Nb/AlGaN₂(10-10) stack | r2SCAN | specific interface energy γ_i: 0.43 J m-2
YAg on ZnO(000-1) | r2SCAN | specific interface energy γ_i: -5.06 J m-2
Ni₂Si/Ga₂AsSb(001) stack | r2SCAN | specific interface energy γ_i: 1.30 J m-2
Y/AlGaAs₂(001) stack | r2SCAN | specific interface energy γ_i: -3.13 J m-2
Sb/InAs(100) stack | r2SCAN | specific interface energy γ_i: 0.65 J m-2
IrSn/GaP(100) stack | r2SCAN | specific interface energy γ_i: 0.74 J m-2
Rh₂Si/Si(100) stack, with interfacial Zr | r2SCAN | specific interface energy γ_i: 0.04 J m-2
Zr₂Si/ZnO(10-10) stack | r2SCAN | specific interface energy γ_i: -4.09 J m-2
Eu/Cd₂SeTe(001) stack | r2SCAN | specific interface energy γ_i: -5.31 J m-2
PtCoO₂/Si(111) stack | r2SCAN | specific interface energy γ_i: -4.19 J m-2
Y₃Si₅/InAlAs₂(110) stack | r2SCAN | specific interface energy γ_i: -0.09 J m-2
NiAl/In₂AsP(110) stack | r2SCAN | specific interface energy γ_i: 1.31 J m-2
RuO2 on β-Ga2O3(001) | r2SCAN | specific interface energy γ_i: 1.87 J m-2
Ca₅Sb₃/ZnO(000-1) stack | r2SCAN | specific interface energy γ_i: -1.09 J m-2
HfGe₂/AlN(10-10) stack | r2SCAN | specific interface energy γ_i: 1.70 J m-2
Ni₂Si/GaSb(100) stack | r2SCAN | specific interface energy γ_i: 1.18 J m-2
ScAl3 on O-terminated diamond(001) | r2SCAN | specific interface energy γ_i: -4.46 J m-2
Sc₂Pt/Ge(100) stack | r2SCAN | specific interface energy γ_i: -0.29 J m-2
TiC/Ge(111) stack | r2SCAN | specific interface energy γ_i: 0.55 J m-2